Simulation summary

formula  symmetry  system  functional  remark  result
BaYAuSe₃  Cmcm, #63  holes  HSE06+SOC  -  thermoelectric power at 600 K and a carrier density of 1e+18 cm⁻³ 530 μV K⁻¹; thermoelectric power at 600 K and a carrier density of 1e+19 cm⁻³ 335 μV K⁻¹; thermoelectric power at 600 K and a carrier density of 1e+20 cm⁻³ 170 μV K⁻¹; thermoelectric power at 600 K and a carrier density of 1e+21 cm⁻³ 68 μV K⁻¹
Nb2Be17  R-3m  holes  r2SCAN+SOC  The undoped crystal's own electrons and holes change the coefficient by 10 μV/K or more up to 10²¹ per cm³ at 300 K, up to 10²¹ at 600 K and up to 10²¹ at 900 K, and the second set's often at heavier doping and lower temperature too. Those values hang on the overlap, and on giving electrons and holes the same relaxation time  thermoelectric power at 600 K and a carrier density of 1e+18 cm⁻³ 8 μV K⁻¹; thermoelectric power at 600 K and a carrier density of 1e+19 cm⁻³ 8 μV K⁻¹; thermoelectric power at 600 K and a carrier density of 1e+20 cm⁻³ 8 μV K⁻¹; thermoelectric power at 600 K and a carrier density of 1e+21 cm⁻³ 3 μV K⁻¹
CuAu-ordered copper indium telluride  -  CB electrons  HSE06+SOC  -  thermoelectric power at 600 K and a carrier density of 1e+18 cm⁻³ -428 μV K⁻¹; thermoelectric power at 600 K and a carrier density of 1e+19 cm⁻³ -241 μV K⁻¹; thermoelectric power at 600 K and a carrier density of 1e+20 cm⁻³ -95 μV K⁻¹
CsHSO4  P21/c  electrons  r2SCAN+SOC  -  thermoelectric power at 600 K and a carrier density of 1e+18 cm⁻³ -494 μV K⁻¹; thermoelectric power at 600 K and a carrier density of 1e+19 cm⁻³ -298 μV K⁻¹; thermoelectric power at 600 K and a carrier density of 1e+20 cm⁻³ -124 μV K⁻¹
LiAlTe2  I-42d  electrons  HSE06+SOC  -  thermoelectric power at 600 K and a carrier density of 1e+18 cm⁻³ -567 μV K⁻¹; thermoelectric power at 600 K and a carrier density of 1e+19 cm⁻³ -374 μV K⁻¹; thermoelectric power at 600 K and a carrier density of 1e+20 cm⁻³ -208 μV K⁻¹; thermoelectric power at 600 K and a carrier density of 1e+21 cm⁻³ -95 μV K⁻¹
BiInTe2  R3m  electrons  HSE06+SOC  -  thermoelectric power at 600 K and a carrier density of 1e+18 cm⁻³ 14 μV K⁻¹; thermoelectric power at 600 K and a carrier density of 1e+19 cm⁻³ -3 μV K⁻¹; thermoelectric power at 600 K and a carrier density of 1e+20 cm⁻³ -112 μV K⁻¹; thermoelectric power at 600 K and a carrier density of 1e+21 cm⁻³ -75 μV K⁻¹
Sr₆CaZr(BO₃)₆  R3̄, #148  CB electrons  r2SCAN+SOC  The electrons are so heavy that they may hop rather than move in bands, which the calculation assumes  thermoelectric power at 600 K and a carrier density of 1e+18 cm⁻³ -768 μV K⁻¹; thermoelectric power at 600 K and a carrier density of 1e+19 cm⁻³ -570 μV K⁻¹; thermoelectric power at 600 K and a carrier density of 1e+20 cm⁻³ -371 μV K⁻¹; thermoelectric power at 600 K and a carrier density of 1e+21 cm⁻³ -173 μV K⁻¹
anti-CdCl2-type cesium oxide  R3̄m, #166  holes  HSE06+SOC  -  thermoelectric power at 600 K and a carrier density of 1e+18 cm⁻³ 808 μV K⁻¹; thermoelectric power at 600 K and a carrier density of 1e+19 cm⁻³ 609 μV K⁻¹; thermoelectric power at 600 K and a carrier density of 1e+20 cm⁻³ 412 μV K⁻¹; thermoelectric power at 600 K and a carrier density of 1e+21 cm⁻³ 222 μV K⁻¹